tetragonal Cu2CdSiTe4(001) on cubic GeTe(100)
functional: r2SCAN+rVV10
work of separation: 0.57 J/m²
shortest distance across: 2.59 Å
interface dipole: 0.03 eV

orthorhombic Co2Si(101) on rhombohedral GeSb2Te4(0001)
functional: r2SCAN+rVV10
remark: this method failed a lab check: work of separation
work of separation: 1.81 J/m²

C2/m TaTe2(20-1) on P63/mmc Pm(0001)
functional: r2SCAN+rVV10
work of separation: 2.29 J/m²
shortest distance across: 3.10 Å
contact potential: 1.61 eV

tetragonal Zr3GeO8(001) on cubic MnS(100)
functional: r2SCAN+rVV10
work of separation: 1.50 J/m²
shortest distance across: 2.04 Å
interface dipole: 0.31 eV

orthorhombic Ti3B4(001) on fluorite-type NiSi2(110)
functional: r2SCAN+rVV10
work of separation: 3.19 J/m²
shortest distance across: 2.08 Å
contact potential: -1.03 eV

tetragonal SnO2(100) on rhombohedral AlF3(01-12)
functional: r2SCAN+rVV10
work of separation: 1.41 J/m²
shortest distance across: 1.93 Å
interface dipole: -2.25 eV

tetragonal CuInS2(103) on tetragonal CuAlSe2(103), fit 4
functional: r2SCAN+rVV10
work of separation: 1.75 J/m²
shortest distance across: 2.25 Å
interface dipole: 0.09 eV

Ce(001)/anti-rutile-type Ti2N(111)
functional: r2SCAN+rVV10
work of separation: 2.32 J/m²
work of adhesion (at most twice the metal's surface energy): 2.32 J/m²
contact angle: 54.1 degrees
spacing: 2.45 Å

cubic CaSe(100) on L-Mg2NF(001)
functional: r2SCAN+rVV10
work of separation: 1.16 J/m²
shortest distance across: 2.50 Å
interface dipole: 0.515 eV

Im-3m Fe(110) on Fd-3m Mg2GeO4(110)
functional: r2SCAN+rVV10
remark: this method failed a lab check: work of separation
work of separation: 2.27 J/m²

CuPd(110) on V-ended VB2(0001) (aluminium diboride structure)
functional: r2SCAN+rVV10
work of separation: 4.56 J/m²
work of adhesion (at most twice the metal's surface energy): 3.90 J/m²
contact angle: 0 degrees
spacing: 2.08 Å

tetragonal AlGaAs2(100) [zincblende (110)] on tetragonal AgInS2(110)
functional: r2SCAN+rVV10
work of separation: 1.63 J/m²
shortest distance across: 2.27 Å
interface dipole: -0.14 eV

Mo(110) on CaTiO3(001) (orthorhombic perovskite structure)
functional: r2SCAN+rVV10
remark: this method failed a lab check: a work of adhesion's change between two substrates
work of separation: 1.96 J/m²
work of adhesion (at most twice the metal's surface energy): 1.96 J/m²
contact angle: 115 degrees

orthorhombic InGaN2(110) [wurtzite (10-10)] on tetragonal KrF2(112)
functional: r2SCAN+rVV10
work of separation: 1.57 J/m²
shortest distance across: 1.86 Å
interface dipole: -2.48 eV

α-MoGe2(100) on hexagonal WSe2(0001)
functional: r2SCAN+rVV10
remark: this method failed a lab check: work of separation
work of separation: 0.39 J/m²

Ta(110) on HfO2(110) (polar orthorhombic hafnia structure)
functional: r2SCAN+rVV10
remark: this method failed a lab check: a work of adhesion's change between two substrates
work of separation: 2.35 J/m²
work of adhesion (at most twice the metal's surface energy): 2.35 J/m²
contact angle: 100 degrees

cubic BaZrO3(100) on rock-salt MgO(100)
functional: r2SCAN+rVV10
work of separation: 2.07 J/m²
shortest distance across: 2.18 Å
interface dipole: -0.138 eV

tetragonal Zr3GeO8(101) on cubic Li2Te(110)
functional: r2SCAN+rVV10
work of separation: 1.21 J/m²
shortest distance across: 1.87 Å
interface dipole: -1.15 eV

Pm-3m LaCd(110) on F-43m BN(110)
functional: r2SCAN+rVV10
remark: this method failed a lab check: work of separation
work of separation: 1.27 J/m²

Fd-3m MgCu2(100) on P63mc Ru7B3(10-10)
functional: r2SCAN+rVV10
work of separation: 3.80 J/m²
shortest distance across: 2.01 Å
contact potential: -0.516 eV

tetragonal Ca4Sb2O(001) on cubic BaS(100)
functional: r2SCAN+rVV10
work of separation: 1.05 J/m²
shortest distance across: 2.87 Å
interface dipole: 1.49 eV

Cu(001)/C(111) (diamond type)
functional: r2SCAN+rVV10
remark: this method failed its lab check
work of separation: 1.43 J/m²
work of adhesion (at most twice the metal's surface energy): 1.43 J/m²
contact angle: 107 degrees
measured: Cu on C (graphite): work of adhesion 0.315 J/m² (liquid metal, contact angle)

trigonal Ta2C(10-10) on TiSi2(010) [Cmcm]
functional: r2SCAN+rVV10
work of separation: 4.65 J/m²
shortest distance across: 2.46 Å
contact potential: -1.05 eV

tetragonal Ba4Sb2O(001) on cubic SrO(100)
functional: r2SCAN+rVV10
work of separation: 0.563 J/m²
shortest distance across: 2.67 Å
interface dipole: 1.02 eV